Calculated properties

Calculations on GaZn₂Se₃Cl [P1] with DFT (LDA) yield a conventional cell volume (Z = 2) of 317.9 Å³ and a volume per atom of 22.71 Å³.
Calculations on Zn₂Y [P-62m] with r2SCAN+SOC yield a unit cell volume of 176.5 Å³, a number of atoms in the cell of 9 and a volume per atom of 19.61 Å³.
Calculations on AuTh [Cmcm] with DFT-r2SCAN yield a cell volume (8 atoms) of 208.5 Å³.
With rev-vdW-DF2, we obtain for Sn₃GeS₄ [Cm] a unit cell volume of 388.2 Å³ and a number of formula units Z of 2.
With PET-OMat (a learned potential that was trained on PBE), at its own relaxed structure and not DFT's, we obtain for PtZr [Cmcm] a unit cell volume (Z = 4) of 154.4 Å³.
Calculations on CoRu₃NbTi₃ [Amm2] with DFT-PBEsol yield a cell volume (Z = 2) of 226.4 Å³.
With r2SCAN+rVV10, we obtain for Sc3Sb2Se [P-3m1] a cell volume V (Z = 1) of 140.5 Å³.
Calculations on MoHfSi₄ [Cmme] with PET-OMAD-S (machine-learned potential) yield a unit-cell volume of 349.3 Å³ and a number of formula units Z of 4.
With MACE-MPA-0 (machine-learned potential), we obtain for CuLaSbO [P4/nmm] a unit-cell volume (Z = 2) of 163.7 Å³.
With DFT-PBEsol, we obtain for Ga₄CuAu [P4/mmm] a unit-cell volume of 103.1 Å³ and a number of atoms in the cell of 6.
With DFT-PBEsol, we obtain for WSe3 [Pbcm] a conventional cell volume of 602.7 Å³ and a number of atoms in the cell of 16.
With DFT-r2SCAN, we obtain for V₃Ti₄SbO₁₈ [P1] a volume of the conventional unit cell of 274.3 Å³ and a number of atoms in the cell of 26.
Calculations on Hf₃N₄H [P4mm] with DFT-r2SCAN yield a unit-cell volume of 88.56 Å³, a number of formula units Z of 1 and a volume per atom of 11.07 Å³.
With DFT-r2SCAN, we obtain for InPd₅Ge [P4/mmm] a unit-cell volume (Z = 1) of 112.8 Å³.
With DFT-PBE, we obtain for HgNaSb [P6₃/mmc] a unit-cell volume (Z = 2) of 182.6 Å³.
Calculations on AgCaF₆ [P-1] with DFT-r2SCAN yield a conventional cell volume of 110.7 Å³ and a number of atoms in the cell of 8.
Calculations on HgRbCsGeSe₄ [I222] with WC yield a unit-cell volume of 486.8 Å³, a number of formula units Z of 2 and a volume per atom of 30.43 Å³.
With rev-vdW-DF2, we obtain for Sc₂Se₂S [R-3m] a volume of the conventional unit cell (hexagonal axes) of 339.3 Å³ and a number of formula units Z of 3.
With DFT-r2SCAN, we obtain for Au₄La₃Si₄ [Immm] a unit cell volume of 466.4 Å³ and a number of atoms in the cell of 22.
With DFT-r2SCAN, we obtain for MgSc3C [Cmmm] a unit-cell volume (20 atoms) of 397.3 Å³ and a volume per atom of 19.86 Å³.
With DFT-r2SCAN, we obtain for InGa3AlAs5 [Imm2] a volume of the unit cell of 477.3 Å³ and a number of atoms in the cell of 20.
Calculations on AlInTe₃ [R3m] with rVV10 yield a unit cell volume (hexagonal axes) of 451.8 Å³ and a number of formula units Z of 3.
Calculations on Ir₃Ru₂Ti₃Si₂O₂₀ [Cmmm] with r2SCAN+U yield a unit cell volume (60 atoms) of 598.2 Å³.
Calculations on Al₃GaN₄ [Pm] with PET-OMAD-S (machine-learned potential) yield a unit cell volume of 85.59 Å³ and a number of formula units Z of 1.
Calculations on NpAg₂Rb₂Se₄ [C2/m] with r2SCAN+rVV10 yield a unit-cell volume of 499.0 Å³ and a number of atoms in the cell of 18.
Calculations on chalcopyrite AgInSe2 [I-42d] with BLYP yield a volume of the conventional unit cell (16 atoms) of 495.0 Å³ and a volume per atom of 30.94 Å³.
With optPBE-vdW, we obtain for Pd₂La [Fd-3m] a conventional cell volume of 494.3 Å³ and a number of atoms in the cell of 24.
With DFT-r2SCAN, we obtain for SnCaNa₂Br₆ [R3] a cell volume V (hexagonal axes, Z = 3) of 955.8 Å³.
With vdW-DF3-opt1, we obtain for ScSrBaSbO₆ [F-43m] a cell volume V (Z = 4) of 539.3 Å³ and a volume per atom of 13.48 Å³.
With DFT-r2SCAN, we obtain for MoBaS₄ [I4₁/a] a unit cell volume (Z = 4) of 686.7 Å³.
With DFT-HSE06, we obtain for CaSrBa₂P₂O [Cmme] a conventional cell volume (28 atoms) of 756.5 Å³ and a volume per atom of 27.02 Å³.
With PET-OMAD-S (machine-learned potential), we obtain for Cs₂ClBr [P4/mmm] a unit cell volume of 143.1 Å³, a number of formula units Z of 1 and a volume per atom of 35.77 Å³.